Computed values

r2SCAN gives V2Ru3Pd3 (Pmmm, #47) a volume of 13.8 Å³/atom.

r2SCAN gives CaLaIn6 (P4/mmm) a volume of 26.4 Å³/atom.

PBEsol predicts that Cd2Sn2SSe2Te (Pmm2, #25) has a volume of 24.7 Å³/atom.

r2SCAN gives AgHg2InSe4 (I-42m, #121) a volume of 28.8 Å³/atom.